Simulation summary

NbRuSb(110)/MgRh2O4(110)
functional: r²SCAN+rVV10 with HSE06 band edges
VBM of NbRuSb relative to MgRh2O4: 1.14 eV
CBM of NbRuSb relative to MgRh2O4: -0.99 eV

Pca21 HfO2(100) on Fm-3m Rb2TeCl6(100)
functional: r²SCAN+rVV10 with HSE06 band edges
VBM of HfO2 relative to Rb2TeCl6: -0.85 eV
CBM of HfO2 relative to Rb2TeCl6: 2.12 eV

SrCaGe(001)/La2O2Te(101)
functional: r²SCAN+rVV10 with HSE06 band edges
VBM of SrCaGe relative to La2O2Te: 1.73 eV
CBM of SrCaGe relative to La2O2Te: -0.03 eV

CuInSe2(110)/InGaAs2(112) [zincblende (110)], fit 2
functional: r²SCAN+rVV10 with dielectric-dependent hybrid r²SCAN band edges
remark: not checked against measurements
VBM of CuInSe2 relative to InGaAs2: -0.25 eV
CBM of CuInSe2 relative to InGaAs2: -0.07 eV